DFT results

crystal & symmetry & theory & result \\
\hline
Fe1 Sc3 Zn2 & P4/mmm & DFT-r2SCAN & on-site magnetic moment m_Fe 2.40 μ_B \\
Ni1 Pd1 Pt2 & R-3m & DFT-r2SCAN & on-site magnetic moment m_Ni 1.13 μ_B; on-site magnetic moment m_Pd 0.32 μ_B; on-site magnetic moment m_Pt 0.28 μ_B \\
Cl6 Cs2 Ta1 & Fm-3m & r2SCAN+rVV10 & on-site magnetic moment m_Ta 0.55 μ_B \\
Co2Ni3Cu & P-3m1 & DFT-r2SCAN & on-site magnetic moment m_Ni 0.69 μ_B; on-site magnetic moment m_Cu 0.05 μ_B \\
C10H12Cl6FeO8Ru2 & P21/c & r2SCAN+U+rVV10 & on-site magnetic moment m_Fe 3.42 μ_B \\
Cs1 F6 Mg1 Mo1 & Imma & r2SCAN+U & on-site magnetic moment m_Mo 1.73 μ_B \\
Al1 O2 Rh1 & R-3m & DFT-r2SCAN & on-site magnetic moment m_Rh 0.29 μ_B \\
Au2 Co1 La8 & C2/m & DFT-r2SCAN & on-site magnetic moment m_Co 0.12 μ_B \\
Cs4 Np1 Te8 Y3 & R-3m & r2SCAN+rVV10 & on-site magnetic moment m_Np 3.83 μ_B \\
RbAgMn2Br8 & P-3 & r2SCAN+U+rVV10 & on-site magnetic moment m_Ag -0.37 μ_B; on-site magnetic moment m_Mn 4.26 μ_B \\
Ni2 Pd8 Zn1 & C2/m & DFT-r2SCAN & on-site magnetic moment m_Ni 1.17 μ_B \\
Br8 Na2 Pu1 U1 & P2/m & r2SCAN+U & on-site magnetic moment m_U 2.75 μ_B; on-site magnetic moment m_Pu 4.81 μ_B \\
Tl2YNpCl8 & P2/m & r2SCAN+rVV10 & on-site magnetic moment m_Np 3.66 μ_B \\
C18H22CuN4O8 & P-1 & r2SCAN+rVV10 & on-site magnetic moment m_Cu 0.66 μ_B \\
Fe5 Pd6 Pt1 & Immm & DFT-r2SCAN & on-site magnetic moment m_Pt 0.37 μ_B \\
Rb2Pt3CmS6 & Fmmm & r2SCAN+rVV10 & local magnetic moment on Cm 6.63 μ_B \\
K3 Na1 S8 U3 & R-3m & r2SCAN+rVV10 & on-site magnetic moment m_U 1.91 μ_B \\
Cu1 F6 Mg1 & P312 & DFT-r2SCAN & on-site magnetic moment m_Cu 0.58 μ_B \\
Cd1 Np1 O6 Rb2 & Fm-3m & DFT-r2SCAN & on-site magnetic moment m_Cd 0.03 μ_B; on-site magnetic moment m_Np 0.05 μ_B; on-site magnetic moment m_O 0.14 μ_B \\
La2In & Pnma & DFT-r2SCAN & on-site magnetic moment m_In -0.06 μ_B \\
Bi1 Eu2 Rb2 Sb1 & P4mm & r2SCAN+rVV10 & on-site magnetic moment m_Eu 6.92 μ_B; on-site magnetic moment m_Bi -0.07 μ_B; on-site magnetic moment m_Sb -0.07 μ_B \\
Bi1 La4 N1 Sn1 & Cmcm & r2SCAN+rVV10 & on-site magnetic moment m_Sn -0.04 μ_B \\
Br3 I4 Te1 V3 & P1 & r2SCAN+U+rVV10 & on-site magnetic moment m_Te -0.17 μ_B \\
Ca2 Cu1 O6 Ru1 & P21/c & DFT-r2SCAN & on-site magnetic moment m_Cu -0.87 μ_B; on-site magnetic moment m_Ru 1.35 μ_B \\
FeNi6Pd & P4/mmm & DFT-r2SCAN & on-site magnetic moment m_Fe 3.12 μ_B; on-site magnetic moment m_Pd 0.19 μ_B \\
Eu1 O6 Re1 Sr2 & C2/m & DFT-r2SCAN & on-site magnetic moment m_Eu 6.28 μ_B; on-site magnetic moment m_Re 0.72 μ_B \\
Ag2 La1 Y1 & P4/mmm & DFT-r2SCAN & on-site magnetic moment m_La 0.07 μ_B \\
Ag4 Cu3 F12 Rb1 & Im-3 & r2SCAN+U & on-site magnetic moment m_Ag 0.18 μ_B; on-site magnetic moment m_Cu 0.76 μ_B; on-site magnetic moment m_F 0.08 μ_B \\
Ru2 U1 Zn1 & P4/mmm & DFT-r2SCAN & on-site magnetic moment m_U 0.53 μ_B; on-site magnetic moment m_Ru -0.16 μ_B \\
Cr1 Np2 Rb2 S6 & C2/m & r2SCAN+rVV10 & on-site magnetic moment m_Cr 2.91 μ_B; on-site magnetic moment m_Np 3.30 μ_B \\
Eu2 O11 Te4 & C2/c & DFT-r2SCAN & on-site magnetic moment m_Eu 5.97 μ_B \\
C1 Sb2 Y4 & I4/mmm & r2SCAN+rVV10 & on-site magnetic moment m_C -0.04 μ_B \\